DFT results

trigonal TlZnInCl6 (P312, No. 149) | r2SCAN+rVV10 | conduction-band effective mass: 1.60 m₀
monoclinic Pb2MgZnS4 (Pm, No. 6) | r²SCAN | conduction-band effective mass: 0.60 m₀
rhombohedral thallic iodate (R-3, No. 148) | r2SCAN+rVV10 | conduction-band effective mass: 1.50 m₀
triclinic C2H14F4O5SZr (P-1, No. 2) | r2SCAN+rVV10 | conduction-band effective mass: 26.00 m₀
double perovskite MgLa2GeO6, biaxially strained by -1% in the (0001) plane | TASK | conduction-band effective mass: 1.99 m₀
cubic HfAuIn (F-43m, No. 216) | HSE06 | conduction-band effective mass: 0.31 m₀
rhombohedral Na5H4F (R-3m, No. 166), +1% equibiaxial strain in (0001), other strain components zero | vdW-DF | conduction-band effective mass: 0.54 m₀
trigonal Be2HgZn3O6 (P3m1, No. 156) | HSE06 | conduction-band effective mass: 0.41 m₀
orthorhombic barium lanthanum indate (Pca21, No. 29) | r²SCAN | conduction-band effective mass: 0.50 m₀
P2-NaCoO2 (P63/mmc), +1.5% shear strain between [1-100] and [0001] | PBEsol (remark: doubtful) | conduction-band effective mass: 1.05 m₀
Ba4Pb2Zn4B14O31 (P1) | r²SCAN | conduction-band effective mass: 1.20 m₀
CsRuBr6 (F-43m) | r2SCAN+rVV10 | conduction-band effective mass: 1.40 m₀